When O1 S8 (Pca2₁) (at 8 GPa) is calculated with r2SCAN+D3(BJ), the mean electron mass is 1.05 electron masses.
We ran r²SCAN on Na2Cr2SiS6 (C2/m) and found that its mean electron mass is 2.10 electron masses.
We ran MS0 on O4 Si1 Sr2 (Fddd) and found that its mean electron mass is 0.44 electron masses.
When the lanthanum copper zirconium sulfide La₃CuZrS₇ (P6₃) is calculated with HSE06, the mean electron mass is 0.68 electron masses.
We ran r2SCAN+rVV10 on the rubidium chromium telluride RbCrTe₂ (R3m) and found that its mean electron mass is 0.40 electron masses.
When Cr1 Mg1 O6 Si2 (P2₁/c) is calculated with r2SCAN+U, the mean electron mass is 12.00 electron masses.
When chalcopyrite LiInTe₂ is calculated with r2SCAN+rVV10, the mean electron mass is 0.28 electron masses.
When Cl4 F2 Sn1 Tl2 (C2/m) is calculated with vdW-DF-cx, the mean electron mass is 0.83 electron masses.
When C₁₆H₃₈I₂N₄O₂ (P-1) is calculated with r2SCAN+rVV10, the mean electron mass is 23.00 electron masses.
When Hf2 S2 Se4 Zr1 (P3m1) is calculated with vdW-DF-cx, the mean electron mass is 0.55 electron masses.
We ran r²SCAN on the europium silver molybdenum oxide EuAgMo₂O₈ (I-4) and found that its mean electron mass is 30.00 electron masses.
When RbKNaReO4 (I-4) is calculated with r²SCAN, the mean electron mass is 1.91 electron masses.
We ran PBEsol on ordered CdS₀.₆Te₀.₄ (C2) and found that its mean electron mass is 0.08 electron masses.
We ran r²SCAN on the magnesium vanadium oxide Mg₂V₂O₇ (P-1) (+1% uniaxial strain along [010], other dimensions held) (remark: doubtful) and found that its mean electron mass is 5.72 electron masses.
When Ba2 O2 S2 Ti1 (P2₁/m) is calculated with PBEsol, the mean electron mass is 1.76 electron masses.
When RbKAuAs (Amm2) is calculated with WC, the mean electron mass is 0.32 electron masses.
When K3 O3 S1 V1 (P2₁/m) is calculated with r²SCAN, the mean electron mass is 6.60 electron masses.
We ran MS1 on Cs2TiIBr4Cl (I4mm) (remark: doubtful) and found that its mean electron mass is 3.13 electron masses.
When Cs1 Hf2 O12 P3 (R-3c) is calculated with r²SCAN, the mean electron mass is 3.00 electron masses.
We ran PBEsol on Ag2 Ge1 S3 (Cc) (remark: doubtful: the gap is so narrow that the bands may be inverted) and found that its mean electron mass is 0.08 electron masses.
We ran HLE17 on Al2 As2 Ga3 N3 (C2) and found that its mean electron mass is 0.14 electron masses.
When Cl3 F1 Mn1 Tl2 (Immm) is calculated with r2SCAN+rVV10 (remark: not the ground state), the mean electron mass is 0.43 electron masses.
We ran LDA on Cd2 Hg1 S2 Se1 (P1) and found that its mean electron mass is 0.35 electron masses.
We ran r2SCAN+rVV10 on Br4 F2 Rb2 Tc1 (C2/m) and found that its mean electron mass is 22.00 electron masses.
We ran r²SCAN on the strontium lanthanum aluminum oxide SrLaAlO₄ (I4mm) and found that its mean electron mass is 0.70 electron masses.
When the strontium nickel fluoride Sr₂NiF₆ (P-3m1) is calculated with PBEsol (remark: doubtful), the mean electron mass is 4.19 electron masses.
When SrHgNpI6 (P312) is calculated with r2SCAN+rVV10, the mean electron mass is 12.00 electron masses.
When Cd1 O8 S2 Sr1 (P-3m1) is calculated with PBEsol, the mean electron mass is 0.60 electron masses.
We ran r²SCAN on Al3 As2 P1 (I-4m2) (remark: doubtful) and found that its mean electron mass is 0.32 electron masses.
We ran r2SCAN+U+rVV10 on Br1 Cr1 I2 (C2/m) and found that its mean electron mass is 1.90 electron masses.
When the strontium molybdenum nitride Sr₃MoN₄ (Pmn2₁) is calculated with r²SCAN, the mean electron mass is 1.50 electron masses.
We ran r2SCAN+rVV10 on the calcium lead cadmium chloride CaPbCdCl₆ (P-31c) and found that its mean electron mass is 0.87 electron masses.